{"formula": "tetragonal TiCu3Al4", "sg": "P4/mmm", "xc": "PBEsol", "lowest optical phonon at the zone centre (negative if imaginary) [cm⁻¹]": 85.92}
{"formula": "B11 TiAg", "sg": "P4/nmm", "case": "+0.8% uniaxial deformation along [110]", "xc": "r2SCAN", "lowest optical phonon at the zone centre (negative if imaginary) [cm⁻¹]": 90.87}
{"formula": "La3SnO", "sg": "Pm-3m", "case": "+0.8% biaxial strain in the (001) plane", "xc": "PBEsol", "lowest optical phonon at the zone centre (negative if imaginary) [cm⁻¹]": 93.68}
{"formula": "ZrTiSe4", "sg": "P2/m", "xc": "LDA", "lowest optical phonon at the zone centre (negative if imaginary) [cm⁻¹]": 64.10}
{"formula": "Y2AgGe", "sg": "Amm2", "xc": "r2SCAN", "lowest optical phonon at the zone centre (negative if imaginary) [cm⁻¹]": 89.45}
{"formula": "RuPt", "sg": "R-3m", "xc": "r2SCAN", "lowest optical phonon at the zone centre (negative if imaginary) [cm⁻¹]": 58.15}
{"formula": "rhombohedral Mg2HgZnSe4", "sg": "R3m", "xc": "r2SCAN", "lowest optical phonon at the zone centre (negative if imaginary) [cm⁻¹]": 22.39, "mean lattice thermal conductivity at 300 K [W/(m K)]": 2.422, "lattice thermal conductivity across the c axis at 300 K [W/(m K)]": 3.252, "mean lattice thermal conductivity at 300 K with a single isotope of each element [W/(m K)]": 2.494}
{"formula": "melonite (nickel ditelluride)", "xc": "rVV10", "lowest optical phonon at the zone centre (negative if imaginary) [cm⁻¹]": 74.42}
{"formula": "monoclinic Ba2N2F", "sg": "C2/c", "xc": "PET-MAD-S 1.6 (machine-learned potential)", "lowest optical phonon at the zone centre (negative if imaginary) [cm⁻¹]": 65.49}
{"formula": "tetragonal NbNiGe", "sg": "I4/mmm", "xc": "PET-OMat-S (machine-learned potential)", "lowest optical phonon at the zone centre (negative if imaginary) [cm⁻¹]": 117.2}
{"formula": "monoclinic AgAl2O3Br", "sg": "Cm", "case": "same cell size and shape as AgAl2O3I", "xc": "r2SCAN", "lowest optical phonon at the zone centre (negative if imaginary) [cm⁻¹]": 31.42}
{"formula": "tetragonal In2GaN3", "sg": "I-4m2", "xc": "r2SCAN", "lowest optical phonon at the zone centre (negative if imaginary) [cm⁻¹]": 104.6, "mean lattice thermal conductivity at 300 K [W/(m K)]": 70.75, "lattice thermal conductivity across the c axis at 300 K [W/(m K)]": 78.10, "lattice thermal conductivity along the c axis at 300 K [W/(m K)]": 56.03, "mean lattice thermal conductivity at 300 K with a single isotope of each element [W/(m K)]": 73.19}
{"formula": "1T-zirconium(IV) telluride", "sg": "P-3m1", "case": "+3% uniaxial deformation along [11-20], cell otherwise fixed", "xc": "HSE06+D3(BJ)", "lowest optical phonon at the zone centre (negative if imaginary) [cm⁻¹]": 107.7}
{"formula": "hexagonal CrSnO2", "sg": "P63/mmc", "case": "under biaxial strain of -0.75% in the (11-20) plane", "xc": "PET-OMat-S (machine-learned potential)", "lowest optical phonon at the zone centre (negative if imaginary) [cm⁻¹]": 33.95}
{"formula": "rhombohedral Hf2SbS", "sg": "R3m", "xc": "MACE-MPA-0 (machine-learned potential)", "lowest optical phonon at the zone centre (negative if imaginary) [cm⁻¹]": 80.76}
{"formula": "triclinic ZnGa2STe2Se", "sg": "P1", "case": "under biaxial strain of +0.8% in the (100) plane", "xc": "PBEsol", "lowest optical phonon at the zone centre (negative if imaginary) [cm⁻¹]": 63.50}